Calculated properties

As2B4InPSb2 in P1
functional: DFT (PBEsol)
unit cell volume (10 atoms): 169.2 Å³

Ge2HoMn2 in I4/mmm
functional: DFT (r2SCAN)
unit cell volume: 178.5 Å³
number of formula units Z: 2
volume per atom: 17.85 Å³

Li7Sn in R-3m
functional: DFT (PBE)
unit cell volume (hexagonal axes): 902.4 Å³
number of formula units Z: 6

Ba2Pd6Si in Fm-3m
functional: DFT (r2SCAN)
unit cell volume: 711.4 Å³
number of formula units Z: 4

BPd2 in P63/mmc
functional: r2SCAN-L
unit cell volume: 76.22 Å³
number of atoms in the cell: 6
volume per atom: 12.70 Å³

Mn3SiTa2 in R-3m
functional: DFT (r2SCAN)
unit cell volume (hexagonal axes): 241.3 Å³
number of atoms in the cell: 18

BaIn2Te4 in I422
functional: DFT-LDA
unit cell volume (14 atoms): 486.2 Å³
volume per atom: 34.73 Å³

Ag2Ga2SeS3 in C2
functional: MACE-MPA-0 (machine-learned potential)
unit cell volume (16 atoms): 369.5 Å³